DFT results

NiPt$_3$Ag$_2$ (P$\bar{3}$m1, no. 164) was studied in r2SCAN meta-GGA, where its ⟨q$_{Bader}$⟩(Ni) equals 0.49 e, its ⟨q$_{Bader}$⟩(Pt) equals -0.29 e and its ⟨q$_{Bader}$⟩(Ag) equals 0.19 e.
Within r2SCAN meta-GGA, Hf$_6$C (P$\bar{3}$1m, no. 162) is found to have a ⟨q$_{Bader}$⟩(Hf) of 0.39 e and a ⟨q$_{Bader}$⟩(C) of -2.35 e.